Hf3CON (Imm2) by DFT-PBE => unit cell volume (Z = 2) 145.8 Å³
Li3N (Pm-3m) by MS-PBEl => unit cell volume 58.29 Å³, number of formula units Z 1
CdIn2S4 (Fd-3m) by r2SCAN+D3 => unit cell volume 1284 Å³, number of atoms in the cell 56
Li6Pr2BC (C2/m) by r2SCAN+rVV10 => unit cell volume 873.6 Å³, number of atoms in the cell 40
NaCu3F7 (C2/c) by DFT (r2SCAN) => unit cell volume 521.8 Å³, number of formula units Z 4, volume per atom 11.86 Å³
MoNi (Pmma) by PET-OMAD-S (machine-learned potential) => unit cell volume 50.92 Å³, number of formula units Z 2
AlB3As4 (P-43m) by TPSS => unit cell volume (Z = 1) 129.8 Å³
rock-salt CaSe (Fm-3m) by DFT-PBEsol => unit cell volume 202.0 Å³, number of atoms in the cell 8